Rb2WCl6 (C2/m), (001) surface, ending in RbCl3 over W by r2SCAN+U+rVV10 → computed surface band gap 1.64 eV
K2Ni3S4 (Fddd), (001) surface, ending in K over 2 S by r2SCAN → computed surface band gap 0.97 eV
InF2 (C2/c), (11-1) surface, ending in half a plane of In over F by r2SCAN → computed surface band gap 1.37 eV
Sr2SnS5 (P2_12_12), (100) face, terminated by a half-occupied layer of Sr2S2, with S beneath by r2SCAN → computed surface band gap 0.91 eV
silver(I) disulfate (Ag2S2O7) (P-1), (001) face, terminated by a half-occupied layer of O, with a half-occupied layer of O and S beneath by r2SCAN → computed surface band gap 2.99 eV
LaMg2ZnP3 (P6_3/mmc), (10-10) face, terminated by Mg2P (out of Mg2ZnP3), with ZnP2 (out of Mg2ZnP3) and 2 La beneath by r2SCAN → computed surface band gap 0.55 eV
half-Heusler YNiBi (F-43m), (110) face, YNiBi-terminated, with YNiBi beneath by r2SCAN → computed surface band gap 0.31 eV
Bi2O2Se (C2/c), (100) surface, ending in Bi over O by r2SCAN+rVV10 → computed surface band gap 1.27 eV